Computed values

Within hybrid DFT (HSE06), silver hexafluoroantimonate(V) (AgSbF6) in #148 (at 3 gigapascals) is found to have a lowest optical phonon at the zone centre (negative if imaginary) of 82.41 cm⁻¹.
Within DFT (r2SCAN), Ca3AgIn12 in #123 is found to have a reflectance (450 nm) of 81 %, a reflectance (550 nm) of 83 %, a reflectance (633 nm) of 83 % and a reflectance (650 nm) of 83 %.